Calculated properties

DFT (r2SCAN) run on Pt7TiSi2 (space group I4/mmm, No. 139) finished: worst-axis resistivity scaling figure of merit ρ0 × λ = 26.9 ×10⁻¹⁶ Ω m²
hybrid DFT (HSE06) run on 4H-silicon carbide, complex of chlorine incorporated on the carbon sublattice and vanadium incorporated on the silicon sublattice finished: triple donor level (3+/2+) above Ev = 0.63 eV, triple donor level (3+/2+) below Ec = 2.51 eV, double donor level (2+/1+) above Ev = 2.23 eV, double donor level (2+/1+) below Ec = 0.91 eV, donor level (1+/0) above Ev = 2.66 eV, donor ionization energy (1+/0) = 0.48 eV
hybrid DFT (HSE06) run on Rb2Ti2O5 (rubidium dititanate) (space group C2/m, No. 12) finished: calculated VBM–CBM gap = 5.15 eV
r2SCAN+U run on FeCu3La2Sr2O10 (space group Pbam, No. 55) finished: density of states at the Fermi level = 0.15 per eV per atom
DFT (r2SCAN) run on EuGeSbO6 (space group P312, No. 149) finished: volume per atom = 12.6 A^3/atom
DFT (r2SCAN) run on SC16 gallium(III) arsenide finished: CIELAB lightness = 74, CIELAB a* (+ red, − green) = 0.00, color parameter b* = -3, colour coordinate C* (CIELAB) = 3
OFR2 run on Ti33N40 (space group P4/m, No. 83) finished: volume per atom = 10.0 A^3/atom
r2SCAN+rVV10 run on hydrohalite (NaCl·2H2O) finished: E_hull = 6 meV atom⁻¹, cohesive energy = 3.52 eV per atom, ρ = 1.72 g/cm³ [experimental value: density = 1.654 g/cm³ (hydrohalite, X-ray density)]